- Ta2V3Mn in P63/mmc: DFT (r2SCAN) volume-normalised absorption cross-section of a small spherical particle in water over 400–700 nm 9.0 μm²/μm³, volume-normalised absorption cross-section of a small spherical particle in water over 700–1350 nm 2.8 μm²/μm³
- SrMg4Au in Pmma: DFT (r2SCAN) volume-normalised absorption cross-section of a small spherical particle in water over 400–700 nm 18 μm²/μm³, volume-normalised absorption cross-section of a small spherical particle in water over 700–1350 nm 4.3 μm²/μm³
- MnCoNiSi in F-43m: DFT (r2SCAN) volume-normalised absorption cross-section of a small spherical particle in water over 400–700 nm 12 μm²/μm³, volume-normalised absorption cross-section of a small spherical particle in water over 700–1350 nm 12 μm²/μm³
- CoAl3 in C2/m: DFT (r2SCAN) volume-normalised absorption cross-section of a small spherical particle in water over 400–700 nm 8.4 μm²/μm³, volume-normalised absorption cross-section of a small spherical particle in water over 700–1350 nm 4.9 μm²/μm³
- Ti2NbNi in P4/mmm: DFT (r2SCAN) volume-normalised absorption cross-section of a small spherical particle in water over 400–700 nm 13 μm²/μm³, volume-normalised absorption cross-section of a small spherical particle in water over 700–1350 nm 3.7 μm²/μm³
- MnNiRhSn in F-43m: DFT (r2SCAN) volume-normalised absorption cross-section of a small spherical particle in water over 400–700 nm 18 μm²/μm³, volume-normalised absorption cross-section of a small spherical particle in water over 700–1350 nm 10 μm²/μm³
- Ba3Pd4P4 in Pmmm: DFT (r2SCAN) volume-normalised absorption cross-section of a small spherical particle in water over 400–700 nm 16 μm²/μm³, volume-normalised absorption cross-section of a small spherical particle in water over 700–1350 nm 9.9 μm²/μm³
- CaPt3Ga4 in P4/mmm: DFT (r2SCAN) volume-normalised absorption cross-section of a small spherical particle in water over 400–700 nm 29 μm²/μm³, volume-normalised absorption cross-section of a small spherical particle in water over 700–1350 nm 2.5 μm²/μm³
- Ca3Al2Ge2 in Immm: DFT (r2SCAN) volume-normalised absorption cross-section of a small spherical particle in water over 400–700 nm 11 μm²/μm³, volume-normalised absorption cross-section of a small spherical particle in water over 700–1350 nm 4.7 μm²/μm³
- Ca2AgSb in Fm-3m: r2SCAN+rVV10 volume-normalised absorption cross-section of a small spherical particle in water over 400–700 nm 17 μm²/μm³, volume-normalised absorption cross-section of a small spherical particle in water over 700–1350 nm 9.3 μm²/μm³
- Sc3AuAl3Sn2 in P-62m: DFT (r2SCAN) volume-normalised absorption cross-section of a small spherical particle in water over 400–700 nm 13 μm²/μm³, volume-normalised absorption cross-section of a small spherical particle in water over 700–1350 nm 4.6 μm²/μm³
- Zr3NiAu2Zn3 in P-62m: DFT (r2SCAN) volume-normalised absorption cross-section of a small spherical particle in water over 400–700 nm 15 μm²/μm³, volume-normalised absorption cross-section of a small spherical particle in water over 700–1350 nm 4.5 μm²/μm³
- Y4Ga12Ge in Im-3m: DFT (r2SCAN) volume-normalised absorption cross-section of a small spherical particle in water over 400–700 nm 11 μm²/μm³, volume-normalised absorption cross-section of a small spherical particle in water over 700–1350 nm 2.6 μm²/μm³
- TiAl3-type Pd3Tl in I4/mmm: DFT (r2SCAN) volume-normalised absorption cross-section of a small spherical particle in water over 400–700 nm 20 μm²/μm³, volume-normalised absorption cross-section of a small spherical particle in water over 700–1350 nm 5.0 μm²/μm³
- YCu4Ga8 in I4/mmm: DFT (r2SCAN) volume-normalised absorption cross-section of a small spherical particle in water over 400–700 nm 8.4 μm²/μm³, volume-normalised absorption cross-section of a small spherical particle in water over 700–1350 nm 2.7 μm²/μm³
- ordered Mg1.5Zn0.5Pt in Cmmm: DFT (r2SCAN) volume-normalised absorption cross-section of a small spherical particle in water over 400–700 nm 18 μm²/μm³, volume-normalised absorption cross-section of a small spherical particle in water over 700–1350 nm 2.1 μm²/μm³